Computed values

Within r²SCAN, LaPt10Bi intermetallic (space group Pmmm, #47) is found to have an absorption of a small sphere in water (400 to 700 nm) of 13 μm²/μm³ and an absorption of a small sphere in water (700 to 1350 nm) of 3.9 μm²/μm³.